DFT results

At the HSE06+D3 level, CI2Sc2 (R-3m, rhombohedral) shows a unit cell volume (hexagonal axes) of 327.0 Å³ and a number of formula units Z of 3.